1. Cr$_{2}$Ga (space group I4/mmm): PBEsol (remark: doubtful: the cells may be in different spin or electronic states, so their differences needn't come from the stated change) Young's modulus E in the Hill approximation 272.0 GPa